First-principles data

We ran r²SCAN+U on delafossite CuCoO2 (space group R-3m) and found that its stiffness coefficient c11 is 309 GPa, its stiffness coefficient c12 is 95.9 GPa, its stiffness coefficient c13 is 137 GPa, its stiffness coefficient c33 is 579 GPa, its stiffness coefficient c44 is 39.6 GPa and its stiffness coefficient c14 is -4.6 GPa.